Calculated properties

We ran hybrid DFT (HSE06) on the ZnSnP$_{2}$(110) [I$\bar{4}$2d]/InGaP$_{2}$(112) [P$\bar{4}$m2] [zincblende (110)] heterointerface, coincidence cell 3 (remark: not checked against measurements) and found that its valence band offset ΔE$_{v}$ (positive if lower in InGaP$_{2}$) is 0.05 eV and its conduction band offset ΔE$_{c}$ (positive if lower in InGaP$_{2}$) is -0.03 eV.
We ran r2SCAN+rVV10 with HSE06 band edges on the Ba$_{2}$ZnO$_{3}$(001) [C2/c]/GaAs(100) [F$\bar{4}$3m] heterointerface and found that its valence band offset ΔE$_{v}$ (positive if lower in GaAs) is -2.55 eV and its conduction band offset ΔE$_{c}$ (positive if lower in GaAs) is 0.609 eV.